Simulation summary

1. CeNi2Sn2 (P4/nmm, tetragonal): r²SCAN states at the Fermi level 0.65 per eV per atom
2. amorphous As21Si15Te64: r2SCAN+rVV10 (remark: a learned potential made the glass; this method failed its lab check; its conductivities tend to be low) Allen-Feldman thermal conductivity at 300 K 0.114 W/(m K), thermal diffusivity at 300 K 0.0998 mm²/s
3. Pm-3n Mo3Ga(100) deposited on P6_3mc CdS(11-20): r2SCAN+rVV10 with HSE06 band edges (remark: this method failed a lab check: a barrier's change between two metals on one substrate) electron barrier 0.77 eV, hole barrier 1.42 eV
4. Ca6Ag5Sb (Immm, orthorhombic): r²SCAN bulk modulus 42 GPa
5. Fm-3m Cu(100) deposited on I-42d ZnGeAs2(100): r2SCAN+rVV10 with HSE06 band edges (remark: this method failed a lab check: a barrier's change between two metals on one substrate) electron barrier 0.574 eV, hole barrier 0.447 eV
6. BaSbF5 (Pbcm, orthorhombic): r²SCAN elastic constant (C11) 53.6 GPa, elastic constant (C12) 15.4 GPa, elastic constant (C13) 24.3 GPa, elastic constant (C22) 46.1 GPa, elastic constant (C23) 19.9 GPa, elastic constant (C33) 53.5 GPa
7. Tl4NpO5 (I4/m): r2SCAN+rVV10 (remark: without scattering by spins) lattice thermal conductivity along a at 300 K by the Boltzmann equation in r2SCAN 1.07 W/(m K), lattice thermal conductivity along b at 300 K by the Boltzmann equation in r2SCAN 1.07 W/(m K), lattice thermal conductivity along c at 300 K by the Boltzmann equation in r2SCAN 1.87 W/(m K), mean lattice thermal conductivity with one isotope of each element at 300 K by the Boltzmann equation in r2SCAN 1.34 W/(m K), lattice thermal conductivity in its best direction at 300 K by the Boltzmann equation in r2SCAN 1.87 W/(m K)
8. MgScHf2N4 (Imma, orthorhombic): r²SCAN interband ε2 (0.5 eV) 1.5, interband ε2 (0.75 eV) 0.43, interband ε2 (1 eV) 0.24, interband ε2 (1.25 eV) 0.49, interband ε2 (1.5 eV) 1.1, interband ε2 (2 eV) 0.32